{"formula": "Li4Ca3Cr2N6", "sg": "C2/m, No. 12", "xc": "r²SCAN", "DOS at the Fermi level [per eV per atom]": 0.064}
{"formula": "Ti2Ge", "sg": "Pnma, No. 62", "xc": "r²SCAN", "DOS at the Fermi level [per eV per atom]": 0.49}
{"formula": "Sc3Ti4", "sg": "P6_3/m, No. 176", "xc": "r²SCAN", "DOS at the Fermi level [per eV per atom]": 0.93}
{"formula": "Sc4NiPdCu2", "sg": "R-3m", "xc": "r²SCAN", "DOS at the Fermi level [per eV per atom]": 0.72}